{"formula": "L12 ScPt3", "sg": "Pm-3m", "xc": "DFT-PBEsol", "unit-cell volume [Å³]": 61.72, "number of atoms in the cell": 4, "volume per atom [Å³]": 15.43}
{"formula": "Y2In3N5", "sg": "R-3m", "xc": "MACE-MPA-0 (machine-learned potential)", "conventional cell volume (hexagonal axes, 30 atoms) [Å³]": 413.2}
{"formula": "Cd5Te4Se", "sg": "I-4", "xc": "r²SCAN+rVV10", "cell volume [Å³]": 665.2, "number of atoms in the cell": 20}
{"formula": "IrNi4Si10", "sg": "Immm", "xc": "PET-OMat-S (machine-learned potential)", "conventional cell volume (Z = 2) [Å³]": 412.9}
{"formula": "La4Ir2Br", "sg": "R-3m", "xc": "r²SCAN+D4", "conventional cell volume (hexagonal axes, 21 atoms) [Å³]": 668.9}
{"formula": "CaCo3Cu5", "sg": "P2/m", "xc": "DFT-r2SCAN", "unit cell volume [Å³]": 485.3, "number of formula units Z": 4}
{"formula": "Gd5Sn4", "sg": "Pnma", "xc": "DFT-r2SCAN", "volume of the unit cell [Å³]": 1037, "number of atoms in the cell": 36}
{"formula": "SrH2PbO2BrCl", "sg": "Cm", "xc": "MS0", "cell volume [Å³]": 304.7, "number of atoms in the cell": 16}
{"formula": "tetragonal lanthanum vanadate", "xc": "TM", "conventional cell volume [Å³]": 364.5, "number of atoms in the cell": 24, "volume per atom [Å³]": 15.19}
{"formula": "DyCuAs2", "sg": "P4/nmm", "xc": "DFT-r2SCAN", "unit cell volume [Å³]": 149.9, "number of atoms in the cell": 8}
{"formula": "karrooite (magnesium dititanate)", "sg": "Cmcm", "xc": "PBE+D3", "volume of the conventional unit cell (Z = 4) [Å³]": 365.1}
{"formula": "WMoTe4", "sg": "Cm", "xc": "r²SCAN+D3(BJ)", "unit cell volume (12 atoms) [Å³]": 307.7}
{"formula": "Li5Fe4Co2As6", "sg": "P4mm", "xc": "DFT-r2SCAN", "cell volume V (17 atoms) [Å³]": 271.7}
{"formula": "AgHg2InTe2Se2", "sg": "Fmm2", "xc": "DFT (LDA)", "conventional cell volume [Å³]": 966.9, "number of formula units Z": 4}
{"formula": "Ti2Ta2Ga5Sb3", "sg": "P2", "xc": "r²SCAN+rVV10", "unit-cell volume (12 atoms) [Å³]": 211.9}
{"formula": "K5AuSb2", "sg": "R-3m", "xc": "DFT-r2SCAN", "volume of the unit cell (hexagonal axes, 24 atoms) [Å³]": 882.3, "volume per atom [Å³]": 36.76}
{"formula": "Ta5Sn", "sg": "Cmmm", "xc": "DFT-PBEsol", "conventional cell volume (12 atoms) [Å³]": 217.0}
{"formula": "ZrVSb", "sg": "I4/mmm", "xc": "DFT-r2SCAN", "cell volume V [Å³]": 234.1, "number of atoms in the cell": 12, "volume per atom [Å³]": 19.50}
{"formula": "Nb2C", "sg": "P-3m1", "xc": "MACE-MPA-0 (machine-learned potential)", "unit-cell volume (3 atoms) [Å³]": 42.18}
{"formula": "dysprosium bismuthide", "sg": "Fm-3m", "xc": "DFT-r2SCAN", "conventional cell volume (Z = 4) [Å³]": 249.9, "volume per atom [Å³]": 31.24}
{"formula": "Zn5S2Se3", "sg": "R-3m", "xc": "DFT-HSE06", "conventional cell volume (hexagonal axes) [Å³]": 537.1, "number of atoms in the cell": 30, "volume per atom [Å³]": 17.90}
{"formula": "BeCdZn2Te4", "sg": "P-4m2", "xc": "DFT-r2SCAN", "unit-cell volume (8 atoms) [Å³]": 228.7}
{"formula": "Fe2Te3O12", "sg": "P21/c", "xc": "HISS", "remark": "not the ground state", "volume of the conventional unit cell [Å³]": 1050, "number of atoms in the cell": 68}
{"formula": "metacinnabar (mercury sulfide)", "xc": "r²SCAN+D3(BJ)", "remark": "doubtful", "unit cell volume [Å³]": 206.2, "number of formula units Z": 4, "volume per atom [Å³]": 25.77}
{"formula": "InAlO3", "sg": "R3c", "xc": "DFT-PBEsol", "volume of the unit cell (hexagonal axes, Z = 6) [Å³]": 306.4, "volume per atom [Å³]": 10.21}
{"formula": "δ-yttrium sulfide", "sg": "P21/m", "xc": "revPBE+D3", "conventional cell volume [Å³]": 687.3, "number of atoms in the cell": 30, "volume per atom [Å³]": 22.91}
{"formula": "Sc6Al2N", "sg": "Fm-3m", "xc": "DFT-HSE06", "volume of the unit cell [Å³]": 697.7, "number of atoms in the cell": 36}
{"formula": "Bi4SSe5", "sg": "C2/m", "xc": "PET-OMat-S (machine-learned potential)", "volume of the unit cell [Å³]": 631.0, "number of atoms in the cell": 20}
{"formula": "TlBO2", "sg": "P41", "xc": "DFT-r2SCAN", "volume of the unit cell [Å³]": 516.8, "number of formula units Z": 8, "volume per atom [Å³]": 16.15}
{"formula": "Mo2CoB2", "sg": "Immm", "xc": "DFT-HSE06", "unit-cell volume [Å³]": 99.69, "number of formula units Z": 2, "volume per atom [Å³]": 9.970}
{"formula": "Pt3S4Se2", "sg": "P3m1", "xc": "rVV10", "volume of the unit cell (9 atoms) [Å³]": 179.7, "volume per atom [Å³]": 19.97}
{"formula": "HfZrSe4", "sg": "P-4m2", "xc": "optB86b-vdW", "cell volume [Å³]": 142.0, "number of atoms in the cell": 6, "volume per atom [Å³]": 23.67}